With r2SCAN, we obtain for orthorhombic HfNiPdPt (No. 47) (remark: metallic, and in good metals electrons carry most of the heat) a κe (Wiedemann–Franz, 300 K) of 67 W m⁻¹ K⁻¹, a Pugh's ratio B/G of 2.11, a longitudinal wave velocity of 4.82 km s⁻¹, a sound velocity vT (shear mode) of 2.60 km s⁻¹, a Debye-averaged speed of sound of 2.90 km s⁻¹, a Debye temperature θD of 351 K and a κph,min of 0.92 W m⁻¹ K⁻¹.